Calculated properties

| crystal | symmetry | system | method | remark | result | lab value |
|---|---|---|---|---|---|---|
| Rh2ZnIn | P4/mmm | - | PET-MAD-S 1.6 (machine-learned potential) | - | lowest optical phonon at the zone centre (negative if imaginary) 130.4 cm⁻¹ | - |
| InAl2NAs2 | P3m1 | - | PBEsol | - | lowest optical phonon at the zone centre (negative if imaginary) 52.16 cm⁻¹ | - |
| ZrNi2P2 | P-3m1 | - | PET-OMAD-S (machine-learned potential) | - | lowest optical phonon at the zone centre (negative if imaginary) 141.5 cm⁻¹ | - |
| CsH2N | P21/m | - | r2SCAN | - | lowest optical phonon at the zone centre (negative if imaginary) 34.99 cm⁻¹; mean electronic relative permittivity 2.744; long-wavelength refractive index (mean over directions) 1.656 | - |
| NbAgCu4 | F-43m | - | PBEsol | - | lowest optical phonon at the zone centre (negative if imaginary) 102.7 cm⁻¹ | - |
| CdHgS2 | I-42d | (100)-plane biaxial strain: +1.5% | SevenNet-0+D3(BJ) (machine-learned potential) | - | lowest optical phonon at the zone centre (negative if imaginary) 25.39 cm⁻¹ | - |
| Hf2TaTi3N6 | R32 | - | SevenNet-l3i5 (machine-learned potential) | - | lowest optical phonon at the zone centre (negative if imaginary) 89.94 cm⁻¹ | - |
| SnGeSeTe | Pmn21 | - | LDA | - | lowest optical phonon at the zone centre (negative if imaginary) 19.72 cm⁻¹ | - |
| Cu7Si | Fm-3m | +0.5% strain applied along the [110] axis | PBEsol | - | lowest optical phonon at the zone centre (negative if imaginary) 86.06 cm⁻¹ | - |
| K4H2ClBr | P2/m | at 8 GPa | r²SCAN+D3(BJ) | - | lowest optical phonon at the zone centre (negative if imaginary) 30.34 cm⁻¹; mean electronic relative permittivity 2.772; long-wavelength refractive index (mean over directions) 1.665 | - |
| VMn2 | C2/m | lattice parameters set to VMo2 values | PBEsol | doubtful | lowest optical phonon at the zone centre (negative if imaginary) 100.8 cm⁻¹ | - |
| ZnSbP | I212121 | lattice parameters set to ZnAsP values | MACE-MPA-0 (machine-learned potential) | - | lowest optical phonon at the zone centre (negative if imaginary) 43.59 cm⁻¹ | - |
| BaBiO2I | I4mm | - | r²SCAN+D3(BJ) | - | lowest optical phonon at the zone centre (negative if imaginary) 57.02 cm⁻¹; mean electronic relative permittivity 5.177; long-wavelength refractive index (mean over directions) 2.275; birefringence (extraordinary less ordinary index) -0.234 | - |
| Al4NPAs2 | P-42m | (001) in-plane biaxial strain of +2%, no out-of-plane cell relaxation | PBEsol | - | lowest optical phonon at the zone centre (negative if imaginary) 107.8 cm⁻¹ | - |
| TaTi2MoP4 | Pmm2 | - | PET-OMat-S (machine-learned potential) | - | lowest optical phonon at the zone centre (negative if imaginary) 81.20 cm⁻¹ | - |
| TiMo2Ni9 | Fmmm | - | PET-OMat-S (machine-learned potential) | - | lowest optical phonon at the zone centre (negative if imaginary) 92.96 cm⁻¹ | - |
| Sr2SiO4 | I4/mmm | - | r2SCAN | - | lowest optical phonon at the zone centre (negative if imaginary) 149.8 cm⁻¹; mean lattice thermal conductivity at 300 K 11.53 W/(m K); lattice thermal conductivity across the c axis at 300 K 12.37 W/(m K); lattice thermal conductivity along the c axis at 300 K 9.840 W/(m K); mean lattice thermal conductivity at 300 K with a single isotope of each element 11.57 W/(m K) | - |
| Ti4WRu3 | I4/mmm | - | SevenNet-l3i5 (machine-learned potential) | - | lowest optical phonon at the zone centre (negative if imaginary) 105.1 cm⁻¹ | - |
| Ga3PAsSb | P3m1 | - | PBEsol | - | lowest optical phonon at the zone centre (negative if imaginary) 45.40 cm⁻¹; mean lattice thermal conductivity at 300 K 18.76 W/(m K); lattice thermal conductivity across the c axis at 300 K 20.39 W/(m K); lattice thermal conductivity along the c axis at 300 K 15.49 W/(m K); mean lattice thermal conductivity at 300 K with a single isotope of each element 19.15 W/(m K) | - |
| As2O2Te | I4/mmm | - | HISS | - | lowest optical phonon at the zone centre (negative if imaginary) -300.7 cm⁻¹ | - |
| Mg2SiO4 | Fd-3m | - | PBEsol | - | lowest optical phonon at the zone centre (negative if imaginary) 201.7 cm⁻¹; mean electronic relative permittivity 3.059; long-wavelength refractive index (mean over directions) 1.749; birefringence (extraordinary less ordinary index) 0.000 | Mg2SiO4 (forsterite, Pnma): size of the birefringence = 0.035 (at 589 nm, gamma minus alpha); Mg2SiO4 (olivine): refractive index = 1.651 (at 589 nm, mean index) |
| SrLi4Ge3 | P4/mmm | - | SevenNet-0 (machine-learned potential) | doubtful: it relaxed to a cell whose proportions differ from the given one's by over 8% | lowest optical phonon at the zone centre (negative if imaginary) 47.49 cm⁻¹ | - |
| Sn2TiS3Se3 | P3m1 | under 2 GPa | LDA | - | lowest optical phonon at the zone centre (negative if imaginary) 30.30 cm⁻¹ | - |
| MgPbSn2Te4 | P2/m | - | PET-OMAD-S (machine-learned potential) | - | lowest optical phonon at the zone centre (negative if imaginary) 29.75 cm⁻¹ | - |
| LaYMo2N6 | Amm2 | (010)-plane biaxial strain: -0.75% | PBEsol | - | lowest optical phonon at the zone centre (negative if imaginary) 85.26 cm⁻¹ | - |
| SrSn2Se3 | P-3m1 | - | PET-OMAD-S (machine-learned potential) | - | lowest optical phonon at the zone centre (negative if imaginary) 42.99 cm⁻¹; mean lattice thermal conductivity at 300 K 1.272 W/(m K); lattice thermal conductivity across the c axis at 300 K 1.285 W/(m K); lattice thermal conductivity along the c axis at 300 K 1.246 W/(m K); mean lattice thermal conductivity at 300 K with a single isotope of each element 1.277 W/(m K) | - |
| Sr2GeO4 | I4/mmm | (001)-plane biaxial strain: -1% | r2SCAN | - | lowest optical phonon at the zone centre (negative if imaginary) 134.9 cm⁻¹; mean electronic relative permittivity 3.737; long-wavelength refractive index (mean over directions) 1.933; birefringence (extraordinary less ordinary index) 0.000 | - |
| Sc3AgZn3Si2 | P-62m | - | PET-MAD-S 1.6 (machine-learned potential) | - | lowest optical phonon at the zone centre (negative if imaginary) 110.7 cm⁻¹ | - |
| MgYRh2Si2 | P-3m1 | - | MACE-MPA-0 (machine-learned potential) | - | lowest optical phonon at the zone centre (negative if imaginary) 112.5 cm⁻¹ | - |
| In3Al2P2Bi3 | R3m | - | r2SCAN | - | lowest optical phonon at the zone centre (negative if imaginary) 20.69 cm⁻¹ | - |
| Y5C | R-3m | - | MACE-MPA-0 (machine-learned potential) | - | lowest optical phonon at the zone centre (negative if imaginary) 36.15 cm⁻¹ | - |
| Ge2TeSe4S2 | C2 | lattice parameters set to Sn2TeSe4S2 values | r²SCAN+rVV10 | - | lowest optical phonon at the zone centre (negative if imaginary) 38.10 cm⁻¹ | - |